Computed values

- Cr2O3 in Pbca: r²SCAN+DMFT at 600 K with no U on the anions photon energy at α = 5 × 10⁴ cm⁻¹ for an insulator in DMFT 2.1 eV, solar-weighted absorptance of the 200-nm-thick insulator film from dynamical mean-field theory 33 %, α_DMFT(λ = 633 nm) 2.2 per μm, 633 nm optical reflectivity within DMFT 25 %, computed paramagnetic bandgap E_g in the dynamical mean-field theory optics calculation 1.9 eV [measured: Cr2O3 (eskolaite, R-3c): band gap 3.5 eV]